First-principles data

Q: What does G0W0+BSE give for RhLiSi2O6 (R3, #146)?
A: The energy of the lowest optically active exciton is 2.880 eV and the index of refraction n at a wavelength of 589 nm accounting for electron-hole attraction is 1.988.

Q: What does r²SCAN+rVV10 give for AgBrF3 (P1, #1)?
A: The electron m* at 3° relative to [1−10] is 0.81 m₀ and the conduction-band effective mass at 8° from the c axis is 12 m₀.

Task: estimate the HSE06 result for a substitutional oxygen impurity at the arsenic site in Al3AgAs2Te2 (P-4m2, #115).
Answer: transition level ε(+/-) measured from the VBM 0.50 eV and transition level ε(+/-) measured down from the CBM 1.04 eV

Q: What does r²SCAN+U give for UAc2KO6 (Pnnm, #58)?
A: The enthalpy of formation is -3.42 eV per atom.